Crystal & Symmetry & Method & Result \\
\hline
Ca$_{3}$MoO$_{6}$ & R$\bar{3}$, rhombohedral & r2SCAN, harmonic & ratio of the lowest phonon gap's upper edge to its lower (1 if there is no gap) by r2SCAN 1.04; zero-point energy by r2SCAN 64.2 meV per atom; vibrational entropy at 298 K by r2SCAN 188 J/(mol K) \\
Ta$_{10}$VCr & C2/m, monoclinic & PBEsol+DMFT & electronic heat capacity coefficient γ 39.65 mJ/(mol K²) \\
LaHfAs2 & R-3m & r2SCAN & energy above hull 20 meV/atom; cohesive energy 5.48 eV/atom; states at Fermi level 0.40 per eV per atom; unenhanced Sommerfeld coefficient 3.72 mJ/(mol K²); density 8.10 g/cm³; formation energy with spin-orbit coupling -1.473 eV/atom \\
Sr$_{3}$Ga$_{2}$Ge$_{2}$ & C2/m, monoclinic & r2SCAN & energy above hull 75 meV/atom; cohesive energy 3.31 eV/atom; states at Fermi level 0.37 per eV per atom; unenhanced Sommerfeld coefficient 6.16 mJ/(mol K²); density 4.68 g/cm³ \\